Simulation summary

Crystal, Symmetry, Theory, Result
MgZn6S6Se, R3m, PET-OMat-S+D3(BJ) (machine-learned potential), "unit cell volume (hexagonal axes, Z = 3) 851.8 Å³"
Cs₂InBi, Ibca, r2SCAN meta-GGA, unit cell volume (64 atoms) 3117 Å³
w-boron nitride, -, PBEsol+D3(BJ), conventional cell volume 23.29 Å³; number of formula units Z 2
AgAsP₂Se₆, R3̄, r2SCAN+rVV10, volume of the conventional unit cell (hexagonal axes) 1461 Å³; number of atoms in the cell 60; volume per atom 24.35 Å³